LiCdI3 (space group P3m1) by r2SCAN+rVV10 → unit cell volume (Z = 1) 171.4 Å³, volume per atom 34.28 Å³